{"formula": "epsilon-indium monoselenide", "sg": "#187", "xc": "rVV10", "unit cell volume (8 atoms) [Å³]": 246.4}
{"formula": "Zr-Fe-Co compound Zr2FeCo", "sg": "#123", "xc": "EAM (force field)", "unit cell volume (4 atoms) [Å³]": 63.38}
{"formula": "S2O3Br3", "sg": "#5", "xc": "r2SCAN+D4", "unit cell volume (32 atoms) [Å³]": 785.0}
{"formula": "Nb4Ni3P8 (niobium nickel phosphide)", "sg": "#115", "xc": "PET-OMat-S (machine-learned potential)", "unit cell volume [Å³]": 211.8, "number of formula units Z": 1}
{"formula": "KCu4Te3S", "sg": "#166", "xc": "r2SCAN", "unit cell volume (hexagonal axes) [Å³]": 1490, "number of formula units Z": 6}
{"formula": "LiBrF4", "sg": "#82", "xc": "r2SCAN", "unit cell volume (Z = 2) [Å³]": 181.0}
{"formula": "In2GeSiO7", "sg": "Cm", "xc": "MACE-MPA-0 (machine-learned potential)", "unit cell volume (22 atoms) [Å³]": 284.9}
{"formula": "LaCo2B2", "sg": "I4/mmm", "xc": "HSE06", "unit cell volume (Z = 2) [Å³]": 130.4}
{"formula": "Ta2Nb2CN", "sg": "#156", "xc": "AM05", "unit cell volume (6 atoms) [Å³]": 80.75}
{"formula": "Li-Ag-Au compound Li2AgAu", "sg": "#225", "xc": "PBEsol", "unit cell volume (16 atoms) [Å³]": 233.3, "volume per atom [Å³]": 14.58}
{"formula": "Ca2MgRh4P3 (calcium magnesium rhodium phosphide)", "sg": "#115", "xc": "r2SCAN", "unit cell volume [Å³]": 164.1, "number of atoms in the cell": 10}
{"formula": "dhcp aluminum", "xc": "PBEsol", "unit cell volume (4 atoms) [Å³]": 64.94}
{"formula": "Ta2Ge", "sg": "I4/mmm", "xc": "HSE06", "unit cell volume [Å³]": 101.7, "number of formula units Z": 2, "volume per atom [Å³]": 16.95}
{"formula": "Mg2ZnCd5O8", "sg": "Cm", "xc": "PBEsol", "unit cell volume [Å³]": 461.9, "number of formula units Z": 2, "volume per atom [Å³]": 14.43}
{"formula": "Ni5IrIn3PbSn2", "sg": "#25", "xc": "r2SCAN", "unit cell volume [Å³]": 213.8, "number of atoms in the cell": 12}
{"formula": "Hg2CdZnS4 (mercury cadmium zinc sulfide)", "sg": "#115", "xc": "r2SCAN", "unit cell volume (16 atoms) [Å³]": 385.9}
{"formula": "Ba3P14 (barium phosphide)", "sg": "#155", "xc": "r2SCAN+rVV10", "unit cell volume (hexagonal axes, Z = 3) [Å³]": 1340}
{"formula": "YAlH6 (yttrium aluminum hydride)", "sg": "#166", "xc": "PBEsol", "unit cell volume (hexagonal axes, 24 atoms) [Å³]": 198.8}
{"formula": "Zr2MoAg", "sg": "P4/mmm", "xc": "LDA", "unit cell volume [Å³]": 72.86, "number of formula units Z": 1}
{"formula": "B6As5Sb", "sg": "#8", "xc": "HSE06", "unit cell volume [Å³]": 342.5, "number of atoms in the cell": 24}
{"formula": "CoRhF6 (cobalt rhodium fluoride)", "sg": "#148", "xc": "PBEsol", "unit cell volume (hexagonal axes, Z = 3) [Å³]": 286.5, "volume per atom [Å³]": 11.94}
{"formula": "Pb2HgSSe2", "sg": "#156", "xc": "SevenNet-0 (machine-learned potential)", "unit cell volume [Å³]": 212.4, "number of atoms in the cell": 6, "volume per atom [Å³]": 35.40}
{"formula": "CdSn2CuO4", "sg": "Imm2", "xc": "MACE-MPA-0 (machine-learned potential)", "remark": "doubtful: it relaxed to a cell whose proportions differ from the given one's by over 8%", "unit cell volume [Å³]": 318.1, "number of formula units Z": 2}
{"formula": "In3Ga2P5", "sg": "I-4m2", "xc": "PET-OMAD-S (machine-learned potential)", "unit cell volume (20 atoms) [Å³]": 464.1, "volume per atom [Å³]": 23.21}
{"formula": "YN (yttrium nitride)", "sg": "#194", "xc": "r2SCANh", "unit cell volume [Å³]": 68.36, "number of formula units Z": 2}
{"formula": "Ca-Ag-Ga compound CaAg6Ga2", "sg": "#123", "xc": "r2SCAN", "unit cell volume [Å³]": 170.1, "number of atoms in the cell": 9}
{"formula": "Zr4IrSi4 (zirconium iridium silicide)", "sg": "#12", "xc": "r2SCAN", "unit cell volume (Z = 4) [Å³]": 622.4, "volume per atom [Å³]": 17.29}
{"formula": "PdCuO2 (palladium copper oxide)", "sg": "#166", "xc": "r2SCAN", "remark": "doubtful: a missing or small moment may come from starting with too little spin, or none", "unit cell volume (hexagonal axes) [Å³]": 133.0, "number of formula units Z": 3, "volume per atom [Å³]": 11.09}
{"formula": "Ti3S5Se", "sg": "#8", "xc": "HSE06+D3(BJ)", "unit cell volume (Z = 2) [Å³]": 329.6}
{"formula": "SrHg4F10", "sg": "I4/m", "xc": "r2SCAN", "unit cell volume [Å³]": 438.3, "number of atoms in the cell": 30, "volume per atom [Å³]": 14.61}
{"formula": "Eu3Au2Zn2As4 (europium gold zinc arsenide)", "sg": "#164", "xc": "r2SCAN", "unit cell volume [Å³]": 252.7, "number of atoms in the cell": 11, "volume per atom [Å³]": 22.97}
{"formula": "cubic antiperovskite lithium oxychloride", "xc": "r2SCAN", "unit cell volume (Z = 1) [Å³]": 57.05}